Simulation summary

crystal, symmetry, system, theory, result
CdIn2Se4, P-42m, at 600 K, r2SCAN+rVV10, "a-axis lattice thermal conductivity 2.1 W/mK; lattice thermal conductivity along the b axis 2.1 W/mK; κ_L,c 1.4 W/mK"
MgGeSb2, "I-42d, No. 122", at 600 K, r2SCAN+rVV10, "a-axis lattice thermal conductivity 3.4 W/mK; lattice thermal conductivity along the b axis 3.4 W/mK; κ_L,c 3.4 W/mK"
BaAu2GeS4, "I222, No. 23", at 300 K, r2SCAN+rVV10, "a-axis lattice thermal conductivity 2.4 W/mK; lattice thermal conductivity along the b axis 0.67 W/mK; κ_L,c 1.2 W/mK"
Cu3VTe3S, "R3m, No. 160", at 300 K, DFT (r2SCAN), "a-axis lattice thermal conductivity 6.5 W/mK; lattice thermal conductivity along the b axis 6.5 W/mK; κ_L,c 6.7 W/mK"
Cu2NiSiO5, C2/m, at 300 K, r2SCAN+U, "a-axis lattice thermal conductivity 5.2 W/mK; lattice thermal conductivity along the b axis 4.4 W/mK; κ_L,c 7.7 W/mK"
Ca2PtO4, "Cmmm, No. 65", at 300 K, DFT (r2SCAN), phononic part of the thermal conductivity 23 W/mK; isotopically pure κ_ph 24 W/mK; lattice thermal conductivity including grain-boundary scattering (100 nm grains) 14 W/mK; lattice thermal diffusivity α_L 10 mm²/s; constant-volume volumetric heat capacity ρc_v 2.25 MJ/(m³ K); specific-heat-weighted anharmonic phonon linewidth in percent of frequency 1.0
CuGeON, "Pmc2_1, No. 26", at 300 K, DFT (r2SCAN), phononic part of the thermal conductivity 25 W/mK; isotopically pure κ_ph 26 W/mK; lattice thermal conductivity including grain-boundary scattering (100 nm grains) 13 W/mK; lattice thermal diffusivity α_L 11 mm²/s; constant-volume volumetric heat capacity ρc_v 2.29 MJ/(m³ K); specific-heat-weighted anharmonic phonon linewidth in percent of frequency 0.90
CuTi2O5, C2/c, at 600 K, DFT (r2SCAN), "a-axis lattice thermal conductivity 3.0 W/mK; lattice thermal conductivity along the b axis 3.0 W/mK; κ_L,c 3.9 W/mK"
MnPdTeO6, "P-31c, No. 163", at 300 K, r2SCAN+U, phononic part of the thermal conductivity 13 W/mK; isotopically pure κ_ph 13 W/mK; lattice thermal conductivity including grain-boundary scattering (100 nm grains) 7.6 W/mK; lattice thermal diffusivity α_L 4.9 mm²/s; constant-volume volumetric heat capacity ρc_v 2.61 MJ/(m³ K); specific-heat-weighted anharmonic phonon linewidth in percent of frequency 0.79
palladium sulfate, "P4_2/m, No. 84", at 300 K, DFT (r2SCAN), "a-axis lattice thermal conductivity 14 W/mK; lattice thermal conductivity along the b axis 14 W/mK; κ_L,c 16 W/mK"
ZnO2, Pa-3, at 600 K, DFT (r2SCAN), phononic part of the thermal conductivity 6.0 W/mK; isotopically pure κ_ph 6.0 W/mK; lattice thermal conductivity including grain-boundary scattering (100 nm grains) 4.4 W/mK; lattice thermal diffusivity α_L 1.5 mm²/s; constant-volume volumetric heat capacity ρc_v 3.98 MJ/(m³ K); specific-heat-weighted anharmonic phonon linewidth in percent of frequency 6.8
Ca2RhTiO6, P21/c, at 300 K, DFT (r2SCAN), phononic part of the thermal conductivity 6.4 W/mK; isotopically pure κ_ph 6.4 W/mK; lattice thermal conductivity including grain-boundary scattering (100 nm grains) 4.5 W/mK; lattice thermal diffusivity α_L 2.2 mm²/s; constant-volume volumetric heat capacity ρc_v 2.93 MJ/(m³ K); specific-heat-weighted anharmonic phonon linewidth in percent of frequency 2.5